Computed values

[LDA] La1 Lu2 O6 Y1 in Pm, no. 6: volume of the unit cell = 130.9 Å³, number of atoms in the cell = 10